DFT results

Q: What does r2SCAN+rVV10 give for CoNb<sub>3</sub>Te<sub>8</sub> in P-6m2?
A: The magnetic moment is 0.1 μB per atom.